Compound & Symmetry & Functional & Result \\
\hline
Co$_{2}$Pd$_{9}$Pt & P4/mmm & r2SCAN meta-GGA & electrons per atom (filled shells, Co 3d) 7.5; band centre from the Fermi level (filled shells, Co 3d) -2.66 eV; electrons per atom (filled shells, Pd 4d) 9.3; band centre from the Fermi level (filled shells, Pd 4d) -2.79 eV; electrons per atom (filled shells, Pt 5d) 9.0; band centre from the Fermi level (filled shells, Pt 5d) -2.78 eV \\
Ta$_{5}$Mo$_{4}$Au & P4/mmm & r2SCAN meta-GGA & states at the Fermi level per eV per atom of its element (Ta 5d) 0.80; states at the Fermi level per eV per atom of its element (Mo 4d) 0.66; states at the Fermi level per eV per atom of its element (Au 5d) 0.35 \\